[r²SCAN+rVV10] BaMg2Sb2 (I4/mmm), (101) surface, ending in Sb over Mg: γ_surf = 0.70 J m-2
[HSE06] (110)-oriented Nb₄VC₅ surface (C2/m, No. 12), film 11.8 angstroms in thickness (remark: doubtful: it includes the strain energy of another functional's geometry): γ_surf = 3.16 J m-2
[r²SCAN] (0001)-oriented CaTiO₃ surface (R3̄, No. 148): γ_surf = 1.02 J m-2
[r²SCAN+rVV10] Bi2PoSe2 (R-3m), (0001) surface: γ_surf = 0.16 J m-2
[RPBE] (001)-oriented ThPd₅Cd₂ surface (P4/mmm, No. 123): γ_surf = 0.93 J m-2
[r²SCAN] (010)-oriented Rh₈Zn₅B₄ surface (Cmmm, No. 65): γ_surf = 1.83 J m-2
[r²SCAN] (201)-oriented Ta₃Si₂ surface (P4/mbm, No. 127), outermost layer Si, subsurface Ta: γ_surf = 2.16 J m-2
[r²SCAN] Rh2O3 (Pbcn), (102) surface: γ_surf = 1.88 J m-2